Calculated properties

LaYS2 (R-3m) by PBE → conventional cell volume (hexagonal axes, 12 atoms) 278.3 Å³
ScIn2Al3Mg3O12 (Cm) by PBEsol → conventional cell volume 465.0 Å³, number of formula units Z 2
CoPtSi2 (P4/mmm) by PBEsol → conventional cell volume 49.04 Å³, number of formula units Z 1
SiSn (P3m1) by MS-B86bl → conventional cell volume 275.6 Å³, number of formula units Z 5
bcc V by PBEsol → conventional cell volume 25.90 Å³, number of atoms in the cell 2
L12 Ni3Pd (Pm-3m) by EAM (force field) → conventional cell volume 48.07 Å³, number of formula units Z 1
Sc2In2BN5 (R3m) by PBEsol → conventional cell volume (hexagonal axes, 30 atoms) 317.5 Å³
Ba3SrCu2As2O2 (Pm) by r2SCAN → conventional cell volume 237.9 Å³, number of atoms in the cell 10
RbAgF2 (R-3m) by SevenNet-l3i5 (machine-learned potential) → conventional cell volume (hexagonal axes) 329.6 Å³, number of formula units Z 3
Sc3FeS6 (R-3) by r2SCAN → conventional cell volume (hexagonal axes) 1243 Å³, number of atoms in the cell 60
La2PtAl3 (R-3m) by r2SCAN-L → conventional cell volume (hexagonal axes, Z = 3) 379.7 Å³
Ba2Bi (P63/mmc) by PBE → conventional cell volume 254.6 Å³, number of atoms in the cell 6, volume per atom 42.44 Å³